DFT results

* VAgCs2Se4 (Ibam, no. 72): HSE06 hybrid DFT calculated Eg^dir 1.93 eV, calculated SOC-corrected band gap 1.67 eV
* FeSr2O3Br (P4/nmm, no. 129): r²SCAN+U+rVV10 calculated Eg^dir 2.89 eV
* PuCs2I6 (Fm-3m, no. 225): HSE06 hybrid DFT calculated Eg^dir 1.39 eV
* MnZn3O4 (Pmn21, no. 31): r²SCAN+U calculated Eg^dir 0.55 eV
* C9H12BIO5 (P-1, no. 2): HSE06 hybrid DFT calculated Eg^dir 4.35 eV, calculated SOC-corrected band gap 4.30 eV, calculated lowest direct bandgap including spin-orbit interaction 4.31 eV
* Rb2SiSe4 (C2/m, no. 12): r²SCAN+rVV10 calculated Eg^dir 2.10 eV
* PbCa2Si3O9 (P-1, no. 2): HSE06 hybrid DFT calculated Eg^dir 5.78 eV, calculated SOC-corrected band gap 5.44 eV, calculated lowest direct bandgap including spin-orbit interaction 5.44 eV
* TaMnCuO6 (P42nm, no. 102): HSE06 hybrid DFT calculated Eg^dir 1.87 eV, calculated SOC-corrected band gap 1.86 eV
* C12H8CoCuN8O4 (C2/c, no. 15): HSE06 hybrid DFT calculated Eg^dir 3.34 eV
* AlP (P42/mnm): HSE06 hybrid DFT calculated Eg^dir 2.58 eV, calculated SOC-corrected band gap 2.51 eV [experiment: AlP (F-43m): band gap 2.45 eV (300 K); AlP (zincblende, F-43m): smallest direct gap 3.62 eV (300 K, excitonic gap, photoluminescence)]
* SrTeF6 (P21/c, no. 14): r2SCAN meta-GGA calculated Eg^dir 5.99 eV
* Ba4Mg2B3C9O15N9 (R3): HSE06 hybrid DFT calculated Eg^dir 5.83 eV, calculated SOC-corrected band gap 5.83 eV, D_calc 3.76 g cm⁻³, formation energy with respect to competing phases 29 meV per atom
* zinc-blende ZnTe: HSE06 hybrid DFT calculated Eg^dir 2.23 eV, calculated SOC-corrected band gap 1.92 eV [experiment: band gap 2.3 eV (300 K), band gap 2.2 eV (sphalerite)]
* AlGaI4 (P21/c, no. 14): HSE06 hybrid DFT calculated Eg^dir 3.88 eV, D_calc 3.60 g cm⁻³, formation energy with respect to competing phases -22 meV per atom
* NiCa4O6 (R-3c, no. 167): HSE06 hybrid DFT calculated Eg^dir 3.03 eV, calculated SOC-corrected band gap 3.03 eV
* Cu4PdO5 (P42/m): HSE06 hybrid DFT calculated Eg^dir 2.98 eV, D_calc 6.55 g cm⁻³, formation energy with respect to competing phases 0 meV per atom